monoclinic AlBi₂S₄Cl (C2/m) by r²SCAN shifted to the HSE06 gap + SOC -> n(0) 2.97, ε∞ 8.85, index of refraction at 589 nm 3.41, static electronic birefringence 0.229, birefringence at 589 nm 0.342, photon energy hν at the 1 per micron onset of direct absorption 2.31 eV
tetragonal Cu₄CaAs₂ (P4₂/mnm) by DFT-r2SCAN -> Fermi-level DOS projected onto Ca 3d orbitals (per eV per Ca atom) 0.13, Fermi-level DOS projected onto Cu 3d orbitals (per eV per Cu atom) 0.091, Fermi-level DOS projected onto As 4s orbitals (per eV per As atom) 0.026, Fermi-level DOS projected onto As 4p orbitals (per eV per As atom) 0.27
tetragonal Ga₄Pt₃TiLa₂ (P4̄m2) by DFT-r2SCAN -> theoretical band gap in the presence of spin-orbit coupling 0.00 eV
tetragonal Zn₂Y₃ (P4/mbm) by DFT-r2SCAN -> unscreened intraband plasma energy 2.28 eV, lowest principal unscreened plasma frequency 1.66 eV, lowest plasmon frequency 6.52 eV, localized surface plasmon resonance quality factor −ε1/ε2 at 633 nm 0.71, total solar absorptance of an opaque surface 39 %, visible light transmission (VLT) through a 10 nm film 43 %
orthorhombic Ca₄TeSeF₄ (Cmmm), +3% biaxial strain parallel to (001) by DFT-PBEsol -> min. optical phonon freq. at Γ (imag. as negative) 48.93 1/cm
tetragonal Pd₃MgLa₂P₄ (P4̄m2) by DFT-r2SCAN -> heat of formation -1.06 eV/atom
HfSnO4 (P-4m2) by SevenNet-l3i5 (machine-learned potential) -> heat of formation -2.49 eV/atom
triclinic In₂K₂Si₃GeO₁₂ (P1) by DFT-r2SCAN -> average distance from Si to its 4 nearest neighbors 1.639 Å
hexagonal Al₂Ti₆As (P6̄2m) by OFR2 -> heat of formation -0.49 eV/atom
ZnY2O4 (Fd-3m) by DFT-PBEsol -> heat of formation -2.84 eV/atom
tetragonal SrS₃ (strontium trisulfide) (P4̄2₁m), P(S), 2c site at fractional coordinates (0, 0.5, 0.19), growth optimized for forming this defect by r²SCAN with HSE06 band edges (remark: further charges may be stable) -> defect formation energy E^f for a mid-gap Fermi level 1.84 eV
wurtzite-stannite copper zinc silicon sulfide (010) on hexagonal zinc sulfide (101̄0) [4H polytype] by r²SCAN+rVV10 with HSE06 band edges -> valence-band edge of Cu₂ZnSiS₄ above that of ZnS 0.67 eV, conduction-band edge of Cu₂ZnSiS₄ above that of ZnS -0.07 eV